When AsAuS (space group Pca21, orthorhombic) (at 300 K) is calculated with r2SCAN+rVV10, the frequency at 50% cumulative lattice thermal conductivity is 37 cm-1 and the frequency at 90% cumulative lattice thermal conductivity is 82 cm-1.